First-principles data

compound & space group & method & result \\
\hline
Sr2Pt2GaSn3 & Cm & r²SCAN & ρλ along the worst axis 24.0 ×10⁻¹⁶ Ω m² \\
Ni8Pt2Sb & C2/m & r²SCAN & ρλ along the worst axis 12.7 ×10⁻¹⁶ Ω m²; spin polarization of the current 63 % \\
Rb2ThPuS4 & P2/m & r²SCAN+rVV10 & ρλ along the worst axis 764 ×10⁻¹⁶ Ω m² \\
YPd6In5 & Cmmm & r²SCAN & ρλ along the worst axis 17.6 ×10⁻¹⁶ Ω m² \\
Ni2AuAl & P4/mmm & r²SCAN & ρλ along the worst axis 30.4 ×10⁻¹⁶ Ω m² \\
CaThH4 & P4/mmm & r²SCAN & ρλ along the worst axis 27.6 ×10⁻¹⁶ Ω m² \\
W2Cr & Cmcm & r²SCAN & ρλ along the worst axis 10.5 ×10⁻¹⁶ Ω m² \\
Ba9In3O2 & P-3m1 & r²SCAN & ρλ along the worst axis 33.6 ×10⁻¹⁶ Ω m²; spin polarization of the current -37 % \\
HfIrAl2 & Cmcm & r²SCAN & ρλ along the worst axis 30.2 ×10⁻¹⁶ Ω m² \\
HfZr2Pd9 & P4/mmm & r²SCAN & ρλ along the worst axis 45.1 ×10⁻¹⁶ Ω m² \\
Sr2Ag3InAl4 & P-4m2 & r²SCAN & ρλ along the worst axis 23.5 ×10⁻¹⁶ Ω m² \\
Zr2Ni2Cu2InAl & P-4m2 & r²SCAN & ρλ along the worst axis 20.2 ×10⁻¹⁶ Ω m² \\
BaPdZnIn2 & P4/nmm & r²SCAN & ρλ along the worst axis 40.7 ×10⁻¹⁶ Ω m² \\
YbHfIr2 & P4/mmm & r²SCAN & ρλ along the worst axis 20.2 ×10⁻¹⁶ Ω m²; spin polarization of the current 44 % \\
LaZn2Sn2 & I4/mmm & r²SCAN & ρλ along the worst axis 149 ×10⁻¹⁶ Ω m² \\
Ca3Pd8Au & R3m & r²SCAN & ρλ along the worst axis 17.5 ×10⁻¹⁶ Ω m² \\
La8Zn2Sn & C2/m & r²SCAN & ρλ along the worst axis 35.4 ×10⁻¹⁶ Ω m² \\
Sr2Ag3ZnGa4 & P-4m2 & r²SCAN & ρλ along the worst axis 26.0 ×10⁻¹⁶ Ω m² \\
BaMnN3 & Cmcm & r²SCAN & ρλ along the worst axis 922 ×10⁻¹⁶ Ω m² \\
Ti6CrRh5 & Cmmm & r²SCAN & ρλ along the worst axis 14.4 ×10⁻¹⁶ Ω m² \\
La2Pd4AgSn3 & P-4m2 & r²SCAN & ρλ along the worst axis 24.6 ×10⁻¹⁶ Ω m² \\
La2FeAgN & P4/mmm & r²SCAN & ρλ along the worst axis 21.7 ×10⁻¹⁶ Ω m² \\
Sc5As4Te & Immm & r²SCAN & ρλ along the worst axis 48.1 ×10⁻¹⁶ Ω m² \\
MgHfZnIn & Pmmm & r²SCAN & ρλ along the worst axis 18.4 ×10⁻¹⁶ Ω m² \\